First-principles data

| Formula | Symmetry | Case | Functional | Remark | Result |
|---|---|---|---|---|---|
| Bi7Nb3O18 | P1, No. 1 | vacancy on the O sublattice (V_O), 1a (0.31, 0.47, 0.93) | r2SCAN with HSE06 band edges | further charges may be stable | zero phonon line (hole capture at charge 0) 2.53 eV; relaxation energy (hole capture at charge 0) 0.69 eV; mean phonon energy (hole capture at charge 0) 44 meV; lower bound on the Huang Rhys factor (hole capture at charge 0) 15.5; classical barrier to nonradiative capture (hole capture at charge 0) 1.23 eV; emission peak if radiative (hole capture at charge 0) 1.84 eV |
| Mg4Sc5Zn2 | Pbam, No. 55 | - | r2SCAN meta-GGA | - | electrons per atom (filled shells, Sc 3d) 2.1; band centre from the Fermi level (filled shells, Sc 3d) -1.05 eV; electrons per atom (filled shells, Zn 3d) 9.9; band centre from the Fermi level (filled shells, Zn 3d) -7.27 eV |
| Rb2Cr2O7 (rubidium dichromate) | C2/c, No. 15 | - | r2SCAN meta-GGA | - | hole Frohlich coupling 22.2; mean longitudinal polar phonon 24 meV |
| FexY1−xPd3 (x = 0.5) | Pm-3m, No. 221 | randomly mixed alloy | r2SCAN meta-GGA | - | mean sizes of spin moments in atomic spheres (Fe) 3.62 μB; mean sizes of spin moments in atomic spheres (Pd) 0.17 μB |
| AgCl6Na5 | C2/m, No. 12 | - | r2SCAN shifted to the HSE06 gap | - | refractive index at long wavelengths 1.65; electronic permittivity 2.71; refractive index at 589 nm 1.67; birefringence at long wavelengths 0.000; birefringence at 589 nm 0.000; Abbe number 46 |
| YScO3/Ba0.5Pb0.5Ti0.5Ge0.5O3 on Ba0.5Pb0.5Ti0.5Ge0.5O3(001) | - | - | a dielectric-dependent hybrid+SOC | this method failed a lab check: barrier for electrons | electron barrier from the first layer into the second -2.660 eV |
| As4Fe | C2/m, No. 12 | at T = 300 K | r2SCAN meta-GGA | - | frequency below which heat is carried in 100 nm grains (50%) 113 cm-1; frequency below which heat is carried in 100 nm grains (90%) 221 cm-1 |
| InIrMg2 | P6_3/mmc, No. 194 | - | r2SCAN meta-GGA | - | permittivity at 633 nm (ε1) -1.7; permittivity at 633 nm (ε2) 15 |
| In6IrO12 | R-3, No. 148 | - | r2SCAN meta-GGA | - | electrons per atom (filled shells, In 5s) 0.5; band centre from the valence band top (filled shells, In 5s) -5.13 eV; electrons per atom (filled shells, In 5p) 0.7; band centre from the valence band top (filled shells, In 5p) -3.41 eV; electrons per atom (filled shells, Ir 5d) 6.0; band centre from the valence band top (filled shells, Ir 5d) -4.71 eV |
| PdCuZn6 | C2/m | - | r2SCAN meta-GGA | - | interband ε2 (3 eV) 13; interband ε2 (5 eV) 5.4 |
| Bi2CuS5Sb | Cmc2_1, No. 36 | - | r2SCAN meta-GGA | - | energy above hull 64 meV/atom; cohesive energy 3.18 eV/atom; density 5.98 g/cm³; formation energy with spin-orbit coupling -0.255 eV/atom |
| AgGeSb | P6_3mc, No. 186 | - | DFT-LDA | - | lowest optical phonon at the zone centre (negative if imaginary) 41.46 cm⁻¹ |
| AgBa2P | R3m, No. 160 | - | HSE06 hybrid DFT | - | calculated band gap 1.18 eV |
| rock-salt tin carbide | - | - | r2SCAN+rVV10 | - | shear modulus 116 GPa; Young's modulus 277 GPa |
| GeNaNd3S7(10-10) surface | P6_3, No. 173 | terminated by a half layer of Na, with S beneath | r2SCAN meta-GGA | - | surface energy 0.66 J/m² |
| Br4Na2Zn | Cmmm, No. 65 | biaxial ε∥ = +1%, (001) plane | HSE06+BSE | - | binding energy of the lowest direct exciton 0.921 eV; energy of the lowest bright exciton 3.765 eV; refractive index at 589 nm with excitons 1.977 |
| CoCr2Se6Tl2 | C2/m, No. 12 | - | r2SCAN meta-GGA | - | volume 23.7 Å³ per atom |
| wurtzite AlSb | P63mc | Sb on Al's site | HSE06 hybrid DFT | - | transition level above valence band (+2/+1) 0.39 eV; transition level below conduction band (+2/+1) 1.25 eV; transition level above valence band (+1/0) 0.78 eV; transition level below conduction band (+1/0) 0.86 eV; transition level above valence band (0/-2) 1.58 eV; transition level below conduction band (0/-2) 0.06 eV |
| SrRh6Ge4 | P-6m2 | - | r2SCAN meta-GGA | - | states at the Fermi level per eV per atom of its element (Sr 4d) 0.19; states at the Fermi level per eV per atom of its element (Rh 4d) 0.50; states at the Fermi level per eV per atom of its element (Ge 4s) 0.049; states at the Fermi level per eV per atom of its element (Ge 4p) 0.14 |
| Ca4O20Si4Sn3Ti | P-1, No. 2 | - | r2SCAN meta-GGA | - | elastic constant (C11) 184 GPa; elastic constant (C12) 78.9 GPa; elastic constant (C13) 68.1 GPa; elastic constant (C22) 225 GPa; elastic constant (C23) 128 GPa; elastic constant (C33) 244 GPa |
| GeP2Pb | I-42d, No. 122 | using the CdGeP2 cell parameters | r2SCAN meta-GGA | - | lowest optical phonon at the zone centre (negative if imaginary) -108.4 cm⁻¹ |
| C18H20N8NiO2 | P-1 | - | r2SCAN+rVV10 | - | electron mass (at 6° from a) 2.1 m_e; electron mass (at 17° from c) 7.1 m_e |
| titanite-type CaGe2O5 | C2/c, No. 15 | Al substitutional on Ge (Al_Ge), 4a (0, 0, 0) | r2SCAN with HSE06 band edges | further charges may be stable | zero phonon line (electron capture at charge 0) 2.96 eV; relaxation energy (electron capture at charge 0) 1.22 eV; mean phonon energy (electron capture at charge 0) 62 meV; lower bound on the Huang Rhys factor (electron capture at charge 0) 19.6; classical barrier to nonradiative capture (electron capture at charge 0) 0.62 eV; emission peak if radiative (electron capture at charge 0) 1.74 eV |
| FeGa2MnRu4 | P4/mmm, No. 123 | - | r2SCAN meta-GGA | - | shear modulus 125 GPa; Young's modulus 318 GPa; Poisson ratio 0.27; density 10.3 g/cm³; hydrostatic bulk modulus 231 GPa; universal anisotropy index 0.43 |